Pd5Sn7 [C2, No. 5]
functional: DFT-r2SCAN
plasma energy: 4.47 eV
root-mean-square Fermi velocity: 7.10 ×10⁵ m/s
ρλ: 19.0 ×10⁻¹⁶ Ω m²
minimum unscreened plasma frequency: 3.06 eV
largest intraband plasma frequency: 5.91 eV
best-axis ρλ: 11.5 ×10⁻¹⁶ Ω m²

BaAuIn2 [Cmcm, No. 63]
functional: DFT-r2SCAN
plasma energy: 3.92 eV
root-mean-square Fermi velocity: 6.09 ×10⁵ m/s
ρλ: 20.8 ×10⁻¹⁶ Ω m²
minimum unscreened plasma frequency: 3.31 eV
largest intraband plasma frequency: 4.33 eV
best-axis ρλ: 17.6 ×10⁻¹⁶ Ω m²

Mg3HfFe8 [R3m, No. 160]
functional: DFT-r2SCAN
plasma energy: 3.74 eV
root-mean-square Fermi velocity: 3.31 ×10⁵ m/s
ρλ: 16.2 ×10⁻¹⁶ Ω m²
minimum unscreened plasma frequency: 3.59 eV
largest intraband plasma frequency: 3.82 eV
best-axis ρλ: 16.1 ×10⁻¹⁶ Ω m²

Mg2Au4ZnAl [R-3m]
functional: DFT-r2SCAN
plasma energy: 8.35 eV
root-mean-square Fermi velocity: 13.4 ×10⁵ m/s
ρλ: 9.64 ×10⁻¹⁶ Ω m²
minimum unscreened plasma frequency: 8.05 eV
largest intraband plasma frequency: 8.50 eV
best-axis ρλ: 9.31 ×10⁻¹⁶ Ω m²

Sc3Ni2CuZn3 [P-62m, No. 189]
functional: DFT-r2SCAN
plasma energy: 4.57 eV
root-mean-square Fermi velocity: 4.22 ×10⁵ m/s
ρλ: 10.8 ×10⁻¹⁶ Ω m²
minimum unscreened plasma frequency: 4.00 eV
largest intraband plasma frequency: 5.55 eV
best-axis ρλ: 7.40 ×10⁻¹⁶ Ω m²

La3Cu3Al [Cmcm, No. 63]
functional: DFT-r2SCAN
plasma energy: 2.49 eV
root-mean-square Fermi velocity: 2.49 ×10⁵ m/s
ρλ: 22.0 ×10⁻¹⁶ Ω m²
minimum unscreened plasma frequency: 2.22 eV
largest intraband plasma frequency: 2.77 eV
best-axis ρλ: 18.7 ×10⁻¹⁶ Ω m²

Sc6PS3 [P21/m, No. 11]
functional: DFT-r2SCAN
plasma energy: 1.61 eV
root-mean-square Fermi velocity: 1.83 ×10⁵ m/s
ρλ: 37.0 ×10⁻¹⁶ Ω m²
minimum unscreened plasma frequency: 1.49 eV
largest intraband plasma frequency: 1.75 eV
best-axis ρλ: 34.3 ×10⁻¹⁶ Ω m²

Ba4InO [I41/a, No. 88]
functional: DFT-r2SCAN
plasma energy: 1.21 eV
root-mean-square Fermi velocity: 1.91 ×10⁵ m/s
ρλ: 76.1 ×10⁻¹⁶ Ω m²
minimum unscreened plasma frequency: 0.93 eV
largest intraband plasma frequency: 1.33 eV
best-axis ρλ: 64.2 ×10⁻¹⁶ Ω m²